Within r2SCAN+rVV10, WCo₃Si₅ in I4̄m2, no. 119 is found to have a cell volume V (Z = 2) of 235.3 Å³ and a volume per atom of 13.07 Å³.